{"compound": "RbNa2SmI6", "space_group": "R3", "method": "r2SCAN+rVV10", "ΔE_f [eV/atom]": -1.56}
{"compound": "KAgBiCl5", "space_group": "C2/c", "method": "r2SCAN+rVV10", "ΔE_f [eV/atom]": -1.34}
{"compound": "VTiSn2C4", "space_group": "P3m1", "method": "r2SCAN+rVV10", "ΔE_f [eV/atom]": 0.38}
{"compound": "Er3CuGeS7", "space_group": "P6_3", "method": "r2SCAN", "ΔE_f [eV/atom]": -1.66}
{"compound": "BaHfRuAs2", "space_group": "I-4m2", "method": "HSE06", "remark": "doubtful: it includes the strain energy of another functional's geometry", "ΔE_f [eV/atom]": -0.98}
{"compound": "CrAg3Te4", "space_group": "Ima2", "method": "r2SCAN", "ΔE_f [eV/atom]": -0.06}
{"compound": "Ti3NbMoGa3", "space_group": "P4mm", "method": "rMS-RPBEl", "remark": "doubtful: it includes the strain energy of another functional's geometry", "ΔE_f [eV/atom]": -0.25}
{"compound": "TaNbW10", "space_group": "P-1", "method": "r2SCAN+D3(BJ)+SOC", "remark": "doubtful: it includes the strain energy of another functional's geometry", "ΔE_f [eV/atom]": -0.05}